Computed values

formula & symmetry & theory & result \\
\hline
SnCsAs & P6_3mc & DFT (r2SCAN) & unit cell volume (Z = 2) 217.3 Å³; volume per atom 36.21 Å³ \\
Ga2Li2SeS3 & C2 & DFT (PBEsol) & unit cell volume (16 atoms) 333.5 Å³ \\